Simulation summary

At the r²SCAN level, Hf3Co3Ni3In2Ga (space group Imm2) shows an average distance between Ga and its 8 nearest neighbours of 2.619 Å.